formula, symmetry, theory, result
N6 Nb1 Ta3 V2, P-6, r2SCAN+SOC, volume of the conventional unit cell 128.0 Å³; number of formula units Z 1
As1 Ga2 N1, P3m1, GGA-PBE, unit cell volume (Z = 1) 70.20 Å³; volume per atom 17.55 Å³
Al1 Hg2 Mg8 Mo1 Te12, P1, r2SCAN+rVV10, cell volume 798.7 Å³; number of atoms in the cell 24
Co1 Ir1 Mg1 Sn1, F-43m, optB88-vdW, cell volume V 249.5 Å³; number of atoms in the cell 16
H4 Ni1 Sr2, I4/mmm, HSE, cell volume V 202.3 Å³; number of formula units Z 2
rock-salt PbSe, Fm-3m, r2SCAN+rVV10, volume of the unit cell 231.4 Å³; number of atoms in the cell 8
Ba1 Sb1 Tl1, P63mc, r²SCAN, unit-cell volume (6 atoms) 234.4 Å³
Pt2 Si1, P-62m, r²SCAN, cell volume V (Z = 3) 131.4 Å³
Sb2B3N5, R3m, GGA-PBEsol, volume of the unit cell (hexagonal axes) 283.3 Å³; number of atoms in the cell 30; volume per atom 9.443 Å³
PbTi3O7, P21/m, MACE-MPA-0+D3(BJ) (machine-learned potential), unit-cell volume 270.3 Å³; number of formula units Z 2; volume per atom 12.28 Å³
Mo2 Nb1 W1, Ama2, r2SCAN+SOC, unit cell volume 264.0 Å³; number of atoms in the cell 16
Bi2 Na1 O6 Ru1, R3, GGA-PBEsol, "unit cell volume (hexagonal axes, Z = 3) 405.7 Å³"